Calculated properties

InHo (#221) | r2SCAN, from the optical spectrum | Drude plasma energy ħω_p 4.14 eV
Ta$_{3}$SrO$_{8}$ (#38) | r2SCAN, from the optical spectrum | Drude plasma energy ħω_p 2.55 eV
trigonal B4 N4 Zn1 (P-3m1) | r2SCAN+rVV10, from the optical spectrum | Drude plasma energy ħω_p 3.09 eV